DFT results

SrIn2Se4 (space group Fddd) / r²SCAN+rVV10 with HSE06 band edges / p type limit above valence band 0.19 eV / n type limit below conduction band 0.01 eV
SrBe2N2 (space group I4/mcm) / r²SCAN with HSE06 band edges / p type limit above valence band 0.39 eV / n type limit below conduction band -0.96 eV